Computed values

Q: What does MACE-MPA-0 (machine-learned potential) give for BaPt3Ag2 (P6/mmm)?
A: The formation energy is -0.38 eV atom⁻¹.

Task: estimate the r2SCAN+rVV10 result for KBiCu2S3 (P-1).
Answer: formation energy -0.60 eV atom⁻¹

Q: What does r²SCAN give for Sc2Co3Ga4 (Fmmm)?
A: The formation energy is -0.39 eV atom⁻¹.

Task: estimate the r²SCAN result for ordered Na0.5Li0.5Ba1.5Ca2.5B3N6 (Cm).
Answer: formation energy -1.28 eV atom⁻¹